Simulation summary

We ran r2SCAN+rVV10 on K₂P₃ in Fddd, No. 70 and found that its me* is 0.97 m0.
When ClO₃SbTe in Pnma, No. 62 is calculated with r2SCAN+rVV10, the me* is 1.10 m0.
When Al₅As₃InP₃ in P3m1, No. 156 (-0.75% strain applied along the [112̄0] axis) is calculated with GLLB-SC (remark: doubtful), the me* is 0.34 m0.
We ran MS1 on ClN₃Pb in P2₁/m, No. 11 (remark: doubtful) and found that its me* is 0.76 m0.
When Rb2HI in R-3m is calculated with r2SCAN+rVV10, the me* is 0.50 m0.
We ran r2SCAN+rVV10 on PbIn2Br2Cl2 in C2/m and found that its me* is 0.62 m0.
We ran mBJ on ordered In₀.₅Ga₀.₅AsO₄ in Immm, No. 71 and found that its me* is 0.31 m0.
When CaCdCl₂O₂Pb in Cm, No. 8 is calculated with r²SCAN (remark: doubtful), the me* is 0.91 m0.
When IrO₆Ra₂Sr in Fm3̄m, No. 225 is calculated with r²SCAN, the me* is 1.10 m0.
When C6H8N2O3 in C2/c is calculated with rVV10, the me* is 3.23 m0.
We ran r2SCAN+D3(BJ) on F₆PaRb in Cmme, No. 67 (P = 2.5 GPa) (remark: doubtful) and found that its me* is 6.73 m0.
When Ag₂Rb₂Se₄Zr in C222, No. 21 (P = 1 GPa) is calculated with GGA-PBEsol, the me* is 0.32 m0.